Sn₄Pt₃Sr₂Ge (P4̄m2), Sn-119 Mossbauer data by r2SCAN -> mean isomer shift against CaSnO3 or SnO2 1.79 mm/s
ZnPd₂Zr (I4/mmm) by PBEsol -> lowest optical phonon at the zone centre (negative if imaginary) 129.6 cm⁻¹
MnCr₂GeC₆Te₂ (P3m1) by r2SCAN -> magnetic moment 0.29 μB per atom
Sc2CF2 (P-3m1), F on C's site by r2SCAN+rVV10 with HSE06 band edges (remark: further charges may be stable) -> unpaired electrons (charge +3) 0.00, unpaired electrons (charge +2) 1
LaAuO3 (Ama2) by HSE06 -> computed band gap 3.47 eV
Sn₂Y₂La₂O (I4/mmm) by SevenNet-l3i5 (machine-learned potential) -> shear modulus (Hill average) 21.39 GPa, Young's modulus (Hill average) 58.47 GPa, elastic constant C11 116.8 GPa, elastic constant C12 63.86 GPa, elastic constant C13 53.55 GPa, elastic constant C33 91.31 GPa
D019 Mn3Ga (P63/mmc), (10-10) surface, ending in MnGa over 2 Mn by r2SCAN -> work function 4.34 eV
ZnPtCa (P6̄2m) by r2SCAN -> resistivity times mean free path along worst axis 19.4 ×10⁻¹⁶ Ω m²
Zn₂SrP₂ (P3̄m1), hole transport by HSE06 with spin–orbit coupling -> Seebeck coefficient at 600 K (doping 1e+18 per cm³) 554 μV/K, Seebeck coefficient at 600 K (doping 1e+19 per cm³) 358 μV/K, Seebeck coefficient at 600 K (doping 1e+20 per cm³) 181 μV/K, Seebeck coefficient at 600 K (doping 1e+21 per cm³) 65 μV/K
VGaSe₃ (P2₁/m) by r2SCAN+rVV10 -> computed band gap 0.55 eV
Ta₁₀MgBa₄O₃₀ (Imm2) by r2SCAN -> hole mass (along a) 1.8 m_e, hole mass (along c) 1.9 m_e, hole mass (along b) 20 m_e
GaNi₂Sc (Cmcm) by PBEsol -> density 6.906 g/cm³, mean distance to the nearest neighbour 2.480 Å, lattice constant a 3.477 Å, lattice constant b 9.722 Å, lattice constant c 6.603 Å, mean distance from the Ni site to its 9 nearest neighbours 2.606 Å
Na2Si2O5 (P21/c), at 300 K by r2SCAN -> cubic forces at classical thermal displacements percent of harmonic 14, four phonon percent of heat carrying phonons scattering 11, tunnelling percent of conductivity 15
2H-cuprous aluminate by r2SCAN -> formation energy -2.29 eV per atom
Ag₂Mg₉Ca₃ (Immm) by r2SCAN -> colour CIELAB (L*) 91, colour CIELAB (a*) -1, colour CIELAB (b*) 5, colour CIELAB (C*) 5
Cs5SiAs3 (Pnma) by r2SCAN+rVV10 -> mean Bader basin volume (Cs) 37.9 Å³, mean Bader basin volume (Si) 17.5 Å³, mean Bader basin volume (As) 44.5 Å³
SnIn₂O₅ (Cmcm), point defect v_In by r2SCAN with HSE06 band edges (remark: further charges may be stable) -> transition level above valence band (-2/-3) 2.51 eV, transition level below conduction band (-2/-3) 0.41 eV
Mg2Pt9Ag (P4/mmm) by r2SCAN -> lattice constant a 3.952 Å, lattice constant c 11.78 Å
WOCl₄ (tungsten(VI) oxytetrachloride) (I4) by vdW-DF-cx (remark: without LO-TO splitting) -> highest zone-center phonon 766 cm⁻¹
Pt₅Ca₂P₂ (P4/mmm) by r2SCAN -> states at Fermi level with spin-orbit coupling 0.28 per eV per atom, cohesive energy with spin-orbit coupling 4.97 eV/atom
Cr₅P₄ (I4/m) by r2SCAN -> bulk modulus 65 GPa
Sr7Cu8PdO16 (C2/m) by r2SCAN+U -> volume 13.0 Å³ per atom
HfS₃ (hafnium trisulfide) (P2₁/m), point defect Ga_Hf, site fraction 1/8 by HSE06+D3(BJ) -> computed widest gap near the Fermi level 0.816 eV, computed gap between filled and empty levels 0.693 eV, net spin moment of the cell 1 μB, largest spin moment on one atom 0.161 μB; vs measured: undoped HfS3 (ZrSe3 type, P21/m): optical gap = 2.8 eV (optical absorption)
diamond cubic Si (Fd-3m), N on Si's site next to Se on Si's site by HSE06 -> net spin moment (charge +1) 0 μB, net spin moment (charge 0) 1 μB